In2CuAg2 in I4mm was studied in r2SCAN+rVV10, where its unit-cell volume equals 184.4 Å³, its number of atoms in the cell equals 10 and its volume per atom equals 18.44 Å³. Within PET-OMAD-S (machine-learned potential), Ba4GeBr4 in P-1 is found to have a unit-cell volume (Z = 1) of 383.2 Å³. Within r2SCAN+U, Mn3Ba2O8 in C2/m is found to have a unit-cell volume of 353.6 Å³, a number of formula units Z of 2 and a volume per atom of 13.60 Å³. Within RPBE, fcc aluminium is found to have a unit-cell volume (4 atoms) of 67.24 Å³. Within PBEsol, GaB4Sb3P2 in R3m is found to have a unit-cell volume (hexagonal axes, Z = 3) of 517.0 Å³. Within r2SCAN+rVV10, InAgK4Te4 in I222 is found to have a unit-cell volume of 740.0 Å³ and a number of atoms in the cell of 20. Within r2SCAN+rVV10, CuY8As3Te4 in R-3m is found to have a unit-cell volume (hexagonal axes, Z = 3) of 1277 Å³. Within r2SCAN+U+rVV10, WMn2O7 in P-1 is found to have a unit-cell volume (20 atoms) of 198.8 Å³. Within PBEsol, VScCa2O6 in I4/m is found to have a unit-cell volume of 226.8 Å³ and a number of formula units Z of 2. BiZrSe in Immm was studied in PBEsol, where its unit-cell volume equals 288.5 Å³ and its number of formula units Z equals 4. Within r²SCAN, PdCa2O4 in Pbam is found to have a unit-cell volume (Z = 2) of 173.7 Å³. Within vdW-DF3-opt2, CuAgRhY3Mg3 in P-6 is found to have a unit-cell volume (Z = 1) of 192.9 Å³ and a volume per atom of 21.43 Å³.